Co5Al6 (Immm) | DFT (r2SCAN) (remark: the magnetic order is undecided) | highest magnetic moment on any atom 0.52 μ_B | μ_0M_s 0.00 T | absolute DOS spin polarization at EF 0.00 % | energy advantage of parallel spin alignment over the best alternative arrangement -3 meV per magnetic atom
Ir3Fe3Cu2 (Cmmm, No. 65), -1.2% equibiaxial strain in (001) | hybrid DFT (HSE06) | computed bandgap energy 0.00 eV